AgPdRhO4 (space group Imma) by r2SCAN -> Ag a-axis RMS displacement at 298 K 0.105 Å, rms displacement u_rms of Ag along [010] at T = 298 K 0.107 Å, root-mean-square displacement of silver along the c axis at 298 K 0.104 Å, Pd a-axis RMS displacement at 298 K 0.067 Å, rms displacement u_rms of Pd along [010] at T = 298 K 0.074 Å, root-mean-square displacement of palladium along the c axis at 298 K 0.065 Å
Y2(SeO3)3 (space group P6_3/m) by r2SCAN -> me* (DOS) 1.4 m_e, conduction-band effective DOS at room temperature 4.3e+19 cm^-3, E_CB2 − E_CB1 0.11 eV, hole effective mass mh* 9.7 m_e, valence band DOS mass 16 m_e, effective density of states in the valence band at room temperature 1.6e+21 cm^-3
Rb3YCl6 (space group R-3), on the lattice of Rb3LaCl6 by HISS (remark: without LO-TO splitting) -> highest-frequency Γ mode without LO–TO splitting 253 cm-1
Ti6SnSb2 (space group P-62m) by PBEsol -> c44 52.54 GPa, Poisson's ratio (Voigt–Reuss–Hill average) 0.355, longitudinal acoustic velocity (polycrystalline average) 5.186 km s⁻¹, transverse sound velocity vt of the polycrystalline aggregate 2.456 km s⁻¹, Debye temperature (elastic) 311.1 K
Ti5NbNi6 (space group Immm) by BEEF-vdW -> density of states within about 0.4 eV of the Fermi energy 1.063 states/eV per atom
Sm2SiO4Se (space group Pbcm) by r2SCAN -> formation enthalpy -3.30 eV atom⁻¹
LaOF(101) (P4/nmm)/Mo(110) (Im-3m) interface by r2SCAN+rVV10 (remark: this method missed its lab check) -> normal component of the film's electronic dielectric tensor 3.42
Li4Ca3Cr2N6 (space group C2/m) by r2SCAN -> magnitude of e²qQ/h at the Cr site 10.1 MHz, highest NQR transition frequency for Cr 5.27 MHz
HfO2, neutral O vacancy (on the site with bonds of Hf 2.12, Hf 2.14, Hf 2.23, Hf 2.24 Å), polar orthorhombic, charge 0 by HSE06 (remark: this method missed its lab check) -> ΔEf referenced to half a gas-phase O2 molecule 6.31 eV
PbSe (space group P2_1/m), at 1.5 GPa by HSE06 -> computed minimum direct energy gap 0.877 eV [observed: PbSe (rocksalt, Fm-3m) at ambient pressure: smallest direct gap 0.29 eV (300 K, direct)]
BaSrYSbO6 (space group F-43m) by r2SCAN (remark: signs depend on the cell's orientation) -> SHG tensor component d14 -0.21 pm/V
LaPtAg (space group Pmma) by r2SCAN -> plasma frequency 3.93 eV, r.m.s. Fermi speed 4.88 ×10⁵ m/s, λ × ρ0 16.7 ×10⁻¹⁶ Ω m², minimum unscreened plasma frequency 3.24 eV, ħω_p (max) 4.35 eV, product of bulk resistivity and mean free path (ρ0λ) along the optimal axis 13.8 ×10⁻¹⁶ Ω m²
tetragonal perovskite SrHfO3, hafnium-on-strontium antisite defect, in the growth that favours it most by r2SCAN with HSE06 band edges (remark: The perfect crystal gains by a distortion that a defect or a carrier set off in another calculation, so it is probably unstable at 0 K, and these numbers are for the undistorted form) -> defect formation energy of the +2 charge state for EF at the valence band edge -6.67 eV, defect formation energy of the 0 charge state for EF at the valence band edge 3.41 eV, defect formation energy of the -1 charge state for EF at the valence band edge 8.71 eV, defect formation energy of the -2 charge state for EF at the valence band edge 14.16 eV
RbCaCl3(100) surface (space group P4/mbm), 11.0 Å film by LDA -> E_vac − E_CBM 2.69 eV
Eu2ZnGa (space group Fm-3m) by r2SCAN -> Re εr at 633 nm wavelength 0.53, imaginary part of the dielectric function at 633 nm 17
AuP2O6 (space group C2/c) by r2SCAN (remark: elastically unstable) -> C46 21.4 GPa
RbLuCuS3 (space group Cmcm) by r2SCAN -> maximum sphere-projected spin moment 0.30 μB
Y4ScIn (space group P2_1/m) by r2SCAN -> magnetic moment at the Sc site 0.22 μB
P-3m1 MgCl2(0001) on Cmc21 HfGeTe4(010) by r2SCAN+rVV10 -> work of separation 0.118 J m⁻², minimum atom–atom distance between film and substrate 3.49 Å, interface dipole potential step ΔV -0.0250 eV
α-V2O5, titanium-on-vanadium substitution, in the growth that favours it most by r2SCAN+rVV10 with HSE06 band edges -> defect formation energy of the +2 charge state for EF at the valence band edge -0.89 eV, defect formation energy of the 0 charge state for EF at the valence band edge 2.11 eV, defect formation energy of the -1 charge state for EF at the valence band edge 3.43 eV
B12Co5Fe83 amorphous alloy by r2SCAN (remark: a learned potential made the glass) -> mass per unit volume 7.50 g cm⁻³
LaPdSn (space group P-62m) by r2SCAN -> volume per atom 24.0 Å^3/atom
MoGe (space group P2_13) by r2SCAN -> ratio of absorption cross-section to particle volume for a small sphere suspended in water at wavelengths of 400 to 700 nm 9.0 μm²/μm³, ratio of absorption cross-section to particle volume for a small sphere suspended in water at wavelengths of 700 to 1350 nm 7.3 μm²/μm³
Imma Zn2SnO4(001) [spinel (100)] on I-42d ZnSnAs2(101) by r2SCAN+rVV10 with HSE06 band edges -> ΔEv (Zn2SnO4 relative to ZnSnAs2) -2.77 eV, ΔEc (Zn2SnO4 relative to ZnSnAs2) -0.593 eV